First-principles data

Within DFT (r2SCAN), CaAgGaF6 [P-31c] is found to have a gallium electric field gradient (V_zz) of 1.47 ×10²¹ V/m², a η of the EFG at Ga of 0.00, a magnitude of C_Q(Ga) of 6.06 MHz, a highest zero-field quadrupole resonance frequency of the Ga nuclei of 3.03 MHz, a fluorine electric field gradient (V_zz) of 8.43 ×10²¹ V/m² and a η of the EFG at F of 0.42.
P63/mmc SrCuAs(0001) on P63/mmc MoSe2(0001) was studied in r2SCAN+rVV10, where its work of separation equals 0.662 J m-2, its shortest interatomic distance across the interface equals 3.08 Å and its interface dipole barrier equals -2.57 eV.
Within DFT (r2SCAN), AgCo5S8 [F-43m] is found to have a calculated width of the forbidden gap in the insulating spin sub-band of 0.62 eV.
Within DFT (r2SCAN), BaSrAgAu [F-43m] is found to have a Ba-5d N(E_F) per eV per Ba atom of 1.27, a Sr-4d N(E_F) per eV per Sr atom of 0.72, an Ag-4d N(E_F) per eV per Ag atom of 0.035 and an Au-5d N(E_F) per eV per Au atom of 0.051.
wurtzite gallium phosphide [P6_3mc] was studied in r2SCAN+D3(BJ), where its total (electronic + ionic) dielectric constant equals 11.0. In experiments on GaP (zincblende, F-43m), the static permittivity is 11.1 (300 K).
Within DFT (r2SCAN), Zr7TaN8 [P6_3/mmc] is found to have a net spin moment of 0.00 μB per atom.
Within r2SCAN + spin-orbit coupling, NaBeVSe3 [Cmcm] is found to have a magnetic polarization J (spin only) of 0.19 T.
HfTi5 [Immm] was studied in DFT (r2SCAN), where its hafnium electric field gradient (V_zz) equals -2.60 ×10²¹ V/m², its η of the EFG at Hf equals 0.38, its magnitude of C_Q(Hf) equals 212 MHz and its highest zero-field quadrupole resonance frequency of the Hf nuclei equals 44.8 MHz.
Within DFT (r2SCAN), TiCu6Zn [C2/m] is found to have a titanium electric field gradient (V_zz) of -2.70 ×10²¹ V/m², a η of the EFG at Ti of 0.47, a magnitude of C_Q(Ti) of 16.1 MHz, a highest zero-field quadrupole resonance frequency of the Ti nuclei of 3.37 MHz, a zinc electric field gradient (V_zz) of 1.80 ×10²¹ V/m² and a η of the EFG at Zn of 0.74.
SrCaRu2P2 [Imma] was studied in DFT (r2SCAN), where its heat of formation equals -0.94 eV atom⁻¹.
Within DFT (r2SCAN), SiB4CO6 [F-43m] is found to have a calculated band-gap energy of 4.73 eV.
Ni5O6 [C2/m] was studied in DFT (r2SCAN), where its shear modulus μ equals 86 GPa and its tensile modulus equals 220 GPa.
Within DFT (r2SCAN), Y2Fe2C3 [C2/m] is found to have a shortest Fe–C bond length of 1.79 Å and a shortest Y–C bond length of 2.43 Å.
Rb2ZrTe3O12 [R-3m] was studied in DFT (r2SCAN), where its shortest Te–O bond length equals 1.87 Å, its shortest Zr–O bond length equals 2.07 Å and its shortest Rb–O bond length equals 3.16 Å.
Within DFT (r2SCAN), CrTi3S6 [R-3] is found to have an elastic tensor component C15 of -3.9 GPa.
Within DFT (r2SCAN), Ca3Ni2Ga2 [Pbcm] is found to have a heat of formation of -0.41 eV atom⁻¹.